Simulation summary

At the DFT-PBEsol level, rhombohedral In₂Co₃O₂ (R-3m) (remark: another spin order may be lower) shows a total spin moment per formula unit of 0.64 μB. According to PBEsol+SOC, rhombohedral FeY₂BiO₆ (R3) (remark: not the ground state) has a total spin moment per formula unit of 4.99 μB. At the DFT-r2SCAN level, Gd3Ni6Si2 (Im-3m) shows a total spin moment per formula unit of 0.00 μB. At the r²SCAN+rVV10 level, monoclinic AgGdCaS₃ (C2/m) shows a total spin moment per formula unit of 0.00 μB. At the DFT-r2SCAN level, cubic ZnAu₂Ag (Fm-3m) shows a total spin moment per formula unit of 0.00 μB. At the DFT-r2SCAN level, monoclinic LiB₃CO₃ (C2) shows a total spin moment per formula unit of 0.00 μB. At the DFT-PBE level, CoCrSi2 (P21) shows a total spin moment per formula unit of 0.60 μB. At the DFT-r2SCAN level, RuCoPtNi (Pmm2) (remark: another spin order may be lower) shows a total spin moment per formula unit of 1.66 μB. At the DFT-HSE06 level, Ca2Cd3Se4S (I-4m2) shows a total spin moment per formula unit of 0.00 μB. At the r²SCAN+rVV10 level, trigonal LaBa₇Si₁₆ (P-3m1) shows a total spin moment per formula unit of 0.00 μB. At the r²SCAN+rVV10 level, monoclinic InBa₃N (C2/m) shows a total spin moment per formula unit of 0.00 μB. According to r²SCAN+rVV10, rhombohedral AlMgSbSe (R3m) has a total spin moment per formula unit of 0.00 μB.